Computed values

compound  symmetry  functional  result
6H-Ba$_{3}$CoSb$_{2}$O$_{9}$  -  HSE06 hybrid DFT  theoretical band gap E$_{g}$ 3.58 eV
ThCuNO  P4/nmm  HSE06 hybrid DFT  theoretical minimum direct band gap 1.462 eV; median photon energy of the optical transitions 6.179 eV
Ba1 Ga1 Si1 Zn2  I4mm, #107  r2SCAN meta-GGA  mean ε2 over 800–2500 nm (interband only, no Drude term) 20
As1 Si1 Zr1  P4/nmm, #129  r2SCAN meta-GGA  unscreened Drude plasma frequency ħω_p 4.94 eV; minimum Drude plasma frequency over polarization directions 2.33 eV; lowest plasmon energy ħω_pl 18.69 eV; solar-weighted absorptance of an optically thick sample 49 %; visible light transmittance of a 10 nm film 26 %; width of the hyperbolic frequency range 0.00 eV